Computed values

r²SCAN run on Zn4CrSe5 (Cm) finished: calculated density = 5.10 g/cc
r²SCAN+rVV10 run on ordered Ga0.5Al0.5Bi (I-42d) finished: average Bader volume per Ga atom = 22.8 Å3, average Bader volume per Al atom = 13.5 Å3, average Bader volume per Bi atom = 45.3 Å3
r²SCAN run on IrCsF6 (R-3m) finished: onset of the high-absorption region (α ≥ 10/μm) = 3.409 eV, spectral reflectance at 589 nm = 8.045 %, refractive index at 589 nm = 1.792, k at 589 nm = 0.000, refractive index at 193 nm = 2.027, k at 193 nm = 0.042
r²SCAN + spin-orbit coupling run on PdNi3TiZrHfAs4 (Pm), holes (remark: The undoped crystal's own electrons and holes change the coefficient by 10 μV/K or more up to 10²⁰ per cm³ at 300 K, up to 10²¹ at 600 K and up to 10²¹ at 900 K, and the second set's often at heavier doping and lower temperature too. Those values, of which some even have their sign reversed, hang on the overlap, and on giving electrons and holes the same relaxation time. r2SCAN can close a real gap. HSE06 gives these bands no gap) finished: thermopower at 600 K for a doping level of 1e+18 cm⁻³ = -11 μV K⁻¹, thermopower at 600 K for a doping level of 1e+19 cm⁻³ = -10 μV K⁻¹, thermopower at 600 K for a doping level of 1e+20 cm⁻³ = -2 μV K⁻¹, thermopower at 600 K for a doping level of 1e+21 cm⁻³ = 40 μV K⁻¹
r²SCAN+rVV10 run on In5I5Br (C2/m) finished: In 5s PDOS at E_F (states/eV/In atom) = 0.26, In 5p PDOS at E_F (states/eV/In atom) = 0.050, I 5p PDOS at E_F (states/eV/I atom) = 0.23, Br 4p PDOS at E_F (states/eV/Br atom) = 0.11
PET-OMAD-S (machine-learned potential) run on ordered Mg0.5Zn0.5Te (I-42d), (110) plane strained biaxially by -1% finished: lowest optical-branch frequency at the BZ center (negative for an imaginary mode) = 49.31 cm⁻¹
HSE run on Pu2InCsCl8 (P2/m) finished: calculated min. direct gap = 3.44 eV
r²SCAN+rVV10 run on Cu2Sb2Se5 (C2/m) finished: average Bader volume per Cu atom = 14.1 Å3, average Bader volume per Sb atom = 24.5 Å3, average Bader volume per Se atom = 28.7 Å3
r²SCAN+rVV10 run on AuFrPo (Pmma) finished: formation energy relative to the convex hull = 0.0 meV/atom, calculated density = 8.35 g/cc, energy of formation including the spin-orbit interaction = -0.557 eV per atom
HSE run on ZnAgHf (P-6m2), (11-20)-oriented surface, d_slab = 11.3 Å finished: calculated bandgap energy = 0.00 eV
r²SCAN+U+rVV10 shifted to the HSE06 gap run on MnNaIBr2 (P21/m) finished: absorption threshold for vertical transitions at α = 1 μm⁻¹ = 4.56 eV, calculated E_onset − E_g = 0.72 eV, absorption threshold for vertical transitions at α = 10 μm⁻¹ = 5.03 eV, direct-transition absorption coefficient α(589 nm) = 0.00 per μm, ideal solar cell efficiency η (thickness L = 0.5 μm, direct absorption) = 0.0 %
r²SCAN with HSE06 band edges run on WIr3/6H-SiC(0001) interface (remark: this method failed its lab check) finished: Schottky barrier Φ_n = 1.37 eV, Schottky barrier Φ_p = 1.54 eV
r²SCAN+rVV10 run on Bi3Sr5 (P63/mcm) finished: ΔH_f = -1.10 eV per atom
r²SCAN + spin-orbit coupling run on 3R-CaGe2 (R-3m) (remark: The undoped crystal's own electrons and holes change the coefficient by 10 μV/K or more up to 10²⁰ per cm³ at 300 K, up to 10²⁰ at 600 K and up to 10²⁰ at 900 K, and the second set's often at heavier doping and lower temperature too. Those values, of which some even have their sign reversed, hang on the overlap, and on giving electrons and holes the same relaxation time. r2SCAN can close a real gap) finished: undoped electrical conductivity over relaxation time along the a axis at 300 K = 54 ×10¹⁸ per Ω m s, undoped electrical conductivity over relaxation time along the a axis at 600 K = 54 ×10¹⁸ per Ω m s, undoped electrical conductivity over relaxation time along the a axis at 900 K = 56 ×10¹⁸ per Ω m s, intrinsic electrical conductivity in the c direction divided by the relaxation time at 300 K = 110 ×10¹⁸ per Ω m s, intrinsic electrical conductivity in the c direction divided by the relaxation time at 600 K = 110 ×10¹⁸ per Ω m s, intrinsic electrical conductivity in the c direction divided by the relaxation time at 900 K = 110 ×10¹⁸ per Ω m s
optB88-vdW run on Ca3Sb2S4Te2 (R-3m) finished: ΔH_f = -1.42 eV per atom
r²SCAN run on TcNa3O5 (P3121) finished: hole effective mass along the c axis = 9.4 mₑ
r²SCAN run on NaCaIrH6 (F-43m) finished: ε_s = 8.2
r²SCAN+rVV10 run on EuNaFr2Br6 (Fm-3m) finished: electron effective mass m* = 20.00 mₑ
r²SCAN+rVV10 run on Cs2TlAsBr6 (Fm-3m) finished: energy spacing of the two uppermost valence bands = 1.97 eV
r²SCAN run on V6C3N (R3) finished: single-crystal elastic constant C11 = 450 GPa, single-crystal elastic constant C12 = 199 GPa, single-crystal elastic constant C13 = 193 GPa, single-crystal elastic constant C33 = 458 GPa, single-crystal elastic constant C44 = 125 GPa, single-crystal elastic constant C14 = -3.2 GPa
r²SCAN run on YVIr2Sb2 (Pmn21) finished: number of electrons in occupied 4d states per Y atom = 2.2, DOS-weighted average of E − E_VBM over occupied Y 4d states = -2.46 eV, number of electrons in occupied 3d states per V atom = 3.8, DOS-weighted average of E − E_VBM over occupied V 3d states = -1.94 eV, number of electrons in occupied 5d states per Ir atom = 8.1, DOS-weighted average of E − E_VBM over occupied Ir 5d states = -2.94 eV
r²SCAN with HSE06 band edges run on BeCdS2 (I-42d), aluminum replacing beryllium, defect formation energy minimized over growth conditions finished: ΔE_f(q = +1) with the Fermi energy at the VBM = -2.07 eV, ΔE_f(q = 0) with the Fermi energy at the VBM = 1.41 eV, ΔE_f(q = -1) with the Fermi energy at the VBM = 4.98 eV
r²SCAN run on Ca2FeAuN (P4/mmm) finished: magnetic moment = 0.00 Bohr magnetons per atom
r²SCAN run on La3Ge4Si2 (C2/m) finished: imaginary part of the dielectric constant due to interband transitions at 3 eV = 9.9, imaginary part of the dielectric constant due to interband transitions at 5 eV = 7.3